Computed values

At the PET-OMat-S (machine-learned potential) level, a (110) slab of cubic cesium hexachloroselenate(IV) (Fm-3m) (10.9 Å thick layer) shows a surface energy σ of 0.07 J m⁻². According to r²SCAN, hexagonal Au2RhMg3Y3 (P-62m) has an electric field gradient V_zz at Rh of 1.23 ×10²¹ V/m² and an asymmetry parameter η of the Rh EFG tensor of 0.00.